Simulation summary

r2SCAN gives Ta6Nb5W (Immm, orthorhombic) a 44 component of the elastic stiffness tensor in Voigt notation of 49.7 GPa, a 55 component of the elastic stiffness tensor in Voigt notation of 64.1 GPa and a 66 component of the elastic stiffness tensor in Voigt notation of 48.1 GPa.